DFT results

Task: estimate the DFT (r2SCAN) result for orthorhombic AgAuHf4N2 in Amm2, no. 38.
Answer: resistivity–mean free path product along the worst axis 42.7 ×10⁻¹⁶ Ω m²